First-principles data

Cd3S2Te (space group P63mc) by DFT (PBEsol) => cell volume V (Z = 2) 331.6 Å³, volume per atom 27.64 Å³
TiTcRuSb (space group F-43m) by r²SCAN+rVV10 => cell volume V (Z = 4) 244.6 Å³
Ca3Fe9O16 (space group Cm) by r²SCAN+U => cell volume V 666.4 Å³, number of formula units Z 2
SrCaSiO4 (space group Pnma) by r2SCAN meta-GGA => cell volume V (28 atoms) 408.0 Å³
Ti3Ag4 (space group I4/mmm) by r²SCAN+rVV10 => cell volume V 233.3 Å³, number of formula units Z 2
NaLiMnIBr3 (space group P1) by r2SCAN meta-GGA => cell volume V 232.6 Å³, number of atoms in the cell 7
Ni16Ge15Te (space group Amm2) by r2SCAN meta-GGA => cell volume V 896.0 Å³, number of atoms in the cell 64, volume per atom 14.00 Å³
TiCuGe (space group P63mc) by r2SCAN meta-GGA => cell volume V (6 atoms) 85.98 Å³